Calculated properties

Within DFT (r2SCAN), La₂Pd₄SnGe₃ [#115] is found to have an abs. cross section per particle volume (small sphere in water, 400–700 nm) of 24 μm²/μm³ and an abs. cross section per particle volume (small sphere in water, 700–1350 nm) of 6.6 μm²/μm³.

Within r2SCAN+rVV10, Fe₂Nb₅VSe₂₀ [#6] is found to have a cell volume per atom of 22 A^3/atom.

Within DFT (r2SCAN), Rh₂TiIn [#123] is found to have a principal component of the electric field gradient at the indium site of -8.00 ×10²¹ V/m², an electric field gradient asymmetry η at the indium nucleus of 0.00, an abs(C_Q) for In of 149 MHz and a highest pure quadrupole resonance frequency of indium of 24.9 MHz.

Within DFT (r2SCAN), PdSO₄ (palladium sulfate) [#84] is found to have a conduction-band effective mass of 9.30 m_0.

Cs₂RbMg₃H₉ [#166] (-3% strain applied along the [112̄0] axis) was studied in hybrid DFT (HSE06), where its lowest optical-branch frequency at the BZ center (negative for an imaginary mode) equals 55.92 cm-1.

sudburyite (PdSb) [P63/mmc] was studied in DFT (r2SCAN), where its density of states at the Fermi level equals 0.41 per eV per atom.

Within DFT (r2SCAN), ZnGaCr₄S₈ [#216] is found to have an imaginary dielectric function ε_2 (interband only) at 0.5 eV of 2.7, an imaginary dielectric function ε_2 (interband only) at 0.75 eV of 4.0, an imaginary dielectric function ε_2 (interband only) at 1 eV of 1.8, an imaginary dielectric function ε_2 (interband only) at 1.25 eV of 0.38, an imaginary dielectric function ε_2 (interband only) at 1.5 eV of 0.32 and an imaginary dielectric function ε_2 (interband only) at 2 eV of 2.2.

Holes in AgGaTeSe [#24] was studied in r2SCAN + spin-orbit coupling (remark: The undoped crystal's own electrons and holes change the coefficient by 10 μV/K or more up to 10¹⁸ per cm³ at 900 K, and the second set's often at heavier doping and lower temperature too. Those values hang on the gap, and on giving electrons and holes the same relaxation time. r2SCAN usually makes a gap too narrow. HSE06 gives these bands a gap of 1.18 eV), where its Seebeck coefficient α for a doping density of 1e+18/cm³ at 900 K equals 318 μV/K, its Seebeck coefficient α for a doping density of 1e+19/cm³ at 900 K equals 454 μV/K, its Seebeck coefficient α for a doping density of 1e+20/cm³ at 900 K equals 272 μV/K and its Seebeck coefficient α for a doping density of 1e+21/cm³ at 900 K equals 121 μV/K.

Within hybrid DFT (HSE06), CuInTe2 [R3m] is found to have a theoretical band gap E_g of 0.0 eV. As measured, CuInTe2 (chalcopyrite, I-42d) has a band gap of 0.95 eV (298 K).

Within DFT (r2SCAN), SrPtCuAs2 [P4/nmm] is found to have a number of 4p electrons per arsenic atom in filled states of 4.0 and an As 4p-band center vs. E_F (occupied states) of -3.74 eV.

Within DFT (r2SCAN), MgAu₁₄Ga [#123] is found to have a density of states at the Fermi level of 0.33 per eV per atom.

Within r2SCAN+U, K₂CoCl₂F₂ [#12] is found to have a μ_0M of 0.24 T.

Sc3Pt4 [R-3] was studied in DFT (r2SCAN) (remark: metallic, and in good metals electrons carry most of the heat), where its Pugh's ratio B/G equals 4.55, its P-wave velocity V_P equals 3.90 km s⁻¹, its transverse wave speed c_T equals 1.61 km s⁻¹, its v_m equals 1.82 km s⁻¹, its Debye temp. equals 209 K and its minimum phonon thermal conductivity equals 0.59 W/m-K.

Within r2SCAN+rVV10, Ba₃InAs₃ [#62] is found to have an E_above_hull of 0.0 meV/atom, a cohesive energy of 3.88 eV per atom and a volumetric mass density of 5.36 g cm⁻³.

Within r2SCAN+rVV10, Na₂SrNpBr₈ [#10] is found to have a density of states effective mass for electrons of 8.3 m_0, a N_C (300 K) of 6e+20 per cm³, an energy separation to the next conduction band of the same spin of 0.00 eV, an energy separation to the opposite-spin conduction band minimum of 0.82 eV, an effective mass (holes) of 6.8 m_0 and a hole DOS mass m_dh of 4.3 m_0.

Within r2SCAN with HSE06 band edges, the hydrogen interstitial in gamma-manganese tetraphosphide is found to have a (+1/0) defect level above the top of the valence band of 1.08 eV and a (+1/0) defect level below the bottom of the conduction band of 0.64 eV.

Within hybrid DFT (HSE06), Rb₈Co₃O₈ [#12] is found to have a largest magnitude of the magnetisation integrated over one Co-centred atomic sphere of 2.72 μ_B and a largest magnitude of the magnetisation integrated over one O-centred atomic sphere of 0.34 μ_B.

hexagonal potassium bismuthide [#194] was studied in r2SCAN+rVV10, where its Pugh's ratio B/G equals 1.78, its P-wave velocity V_P equals 2.67 km s⁻¹, its transverse wave speed c_T equals 1.52 km s⁻¹, its v_m equals 1.69 km s⁻¹, its Debye temp. equals 142 K and its minimum phonon thermal conductivity equals 0.25 W/m-K.

Within DFT (r2SCAN), Ta₅VRu₆ [#71] is found to have a cell volume per atom of 15 A^3/atom.

Within r2SCAN+rVV10, C₄₈H₂₆S₂ [#5] is found to have an E_above_hull of 275 meV/atom, a cohesive energy of 5.58 eV per atom and a volumetric mass density of 1.32 g cm⁻³.

Y₂InSn [#123] was studied in DFT (r2SCAN), where its abs. cross section per particle volume (small sphere in water, 400–700 nm) equals 14 μm²/μm³ and its abs. cross section per particle volume (small sphere in water, 700–1350 nm) equals 7.2 μm²/μm³.

BeZnS₂ [#115] ((001) plane strained biaxially by +1.5%) was studied in PET-OMat-S (machine-learned potential), where its total energy per atom referenced to zero strain equals 2.814 meV/atom and its mean biaxial stress (tension positive) equals 1.727 GPa.

Within DFT (r2SCAN), the (110) surface of Th₆Mg₂₃ [#225] (top layer 2 Mg, then 2 Mg) is found to have an electron work function of 3.6 eV.

Within HSE06+D3, SiSe₂ (silicon diselenide) [#72] (-0.75% strain applied along the [100] axis) is found to have a maximum first-shell bond length around silicon of 2.275 angstrom.